Computed values

| crystal | symmetry | method | unit cell volume (13 atoms) [Å³] |
|---|---|---|---|
| trigonal Hg3Ni2Te2Cl6 | P-3m1 | PBE | 372.6 |